Calculated properties

With r2SCAN, we obtain for Na2TaH5 (R-3m) an average volume per atom of 10 Å³ per atom.
Calculations on KF3 (R-3m, no. 166) with r2SCAN yield an average volume per atom of 21 Å³ per atom.
With r2SCAN+rVV10, we obtain for Sn2CsI5 (I4/mcm, no. 140) an average volume per atom of 41 Å³ per atom.
Calculations on LiNaO (P63/mmc, no. 194) with r2SCAN yield an average volume per atom of 10 Å³ per atom.
With r2SCAN, we obtain for BeSc2B2C (P-6m2, no. 187) an average volume per atom of 10 Å³ per atom.
With PET-OMat-S (machine-learned potential), we obtain for SbGaP2 (R3m, no. 160) an average volume per atom of 27 Å³ per atom.
With r2SCAN, we obtain for Al3Ni6Si (R3m, no. 160) an average volume per atom of 11 Å³ per atom.
Calculations on PtTa4P (P4/mcc, no. 124) with r2SCAN yield an average volume per atom of 16 Å³ per atom.